LaSrI4 (C2/c), holes by r2SCAN with spin–orbit coupling (remark: The undoped crystal's own electrons and holes change the coefficient by 10 μV/K or more up to 10²⁰ per cm³ at 300 K, up to 10²⁰ at 600 K and up to 10²⁰ at 900 K, and the second set's often at heavier doping and lower temperature too. Those values hang on the overlap, and on giving electrons and holes the same relaxation time. r2SCAN can close a real gap) -> 300 K Seebeck coefficient when doped to 1e+19 carriers per cubic centimeter 10 μV/K, 300 K Seebeck coefficient when doped to 1e+20 carriers per cubic centimeter 39 μV/K, 300 K Seebeck coefficient when doped to 1e+21 carriers per cubic centimeter 2 μV/K
Ba2TiSe2S2 (I4/mmm), holes by HSE06 with spin–orbit coupling -> 300 K Seebeck coefficient when doped to 1e+18 carriers per cubic centimeter 446 μV/K, 300 K Seebeck coefficient when doped to 1e+19 carriers per cubic centimeter 255 μV/K, 300 K Seebeck coefficient when doped to 1e+20 carriers per cubic centimeter 102 μV/K, 300 K Seebeck coefficient when doped to 1e+21 carriers per cubic centimeter 64 μV/K
AgAlS2 (P3m1), electrons by r2SCAN with spin–orbit coupling -> 300 K Seebeck coefficient when doped to 1e+18 carriers per cubic centimeter -409 μV/K, 300 K Seebeck coefficient when doped to 1e+19 carriers per cubic centimeter -253 μV/K, 300 K Seebeck coefficient when doped to 1e+20 carriers per cubic centimeter -155 μV/K, 300 K Seebeck coefficient when doped to 1e+21 carriers per cubic centimeter -47 μV/K
β-lutetium disilicate, electrons in the conduction band by HSE06 with spin–orbit coupling -> 300 K Seebeck coefficient when doped to 1e+18 carriers per cubic centimeter -397 μV/K, 300 K Seebeck coefficient when doped to 1e+19 carriers per cubic centimeter -207 μV/K, 300 K Seebeck coefficient when doped to 1e+20 carriers per cubic centimeter -65 μV/K
LiScO2 (I41/amd), electrons by r2SCAN with spin–orbit coupling -> 300 K Seebeck coefficient when doped to 1e+18 carriers per cubic centimeter -476 μV/K, 300 K Seebeck coefficient when doped to 1e+19 carriers per cubic centimeter -281 μV/K, 300 K Seebeck coefficient when doped to 1e+20 carriers per cubic centimeter -111 μV/K, 300 K Seebeck coefficient when doped to 1e+21 carriers per cubic centimeter -51 μV/K
AlInZnSe4 (I-4), electrons in the conduction band by r2SCAN with spin–orbit coupling -> 300 K Seebeck coefficient when doped to 1e+18 carriers per cubic centimeter -284 μV/K, 300 K Seebeck coefficient when doped to 1e+19 carriers per cubic centimeter -115 μV/K, 300 K Seebeck coefficient when doped to 1e+20 carriers per cubic centimeter -33 μV/K
Al2InSb3 (Cc), holes by HSE06 with spin–orbit coupling -> 300 K Seebeck coefficient when doped to 1e+18 carriers per cubic centimeter 441 μV/K, 300 K Seebeck coefficient when doped to 1e+19 carriers per cubic centimeter 246 μV/K, 300 K Seebeck coefficient when doped to 1e+20 carriers per cubic centimeter 75 μV/K, 300 K Seebeck coefficient when doped to 1e+21 carriers per cubic centimeter 28 μV/K
Bi2O2S (bismuth oxysulphide) (P-3m1), holes by HSE06 with spin–orbit coupling -> 300 K Seebeck coefficient when doped to 1e+18 carriers per cubic centimeter 571 μV/K, 300 K Seebeck coefficient when doped to 1e+19 carriers per cubic centimeter 374 μV/K, 300 K Seebeck coefficient when doped to 1e+20 carriers per cubic centimeter 197 μV/K, 300 K Seebeck coefficient when doped to 1e+21 carriers per cubic centimeter 92 μV/K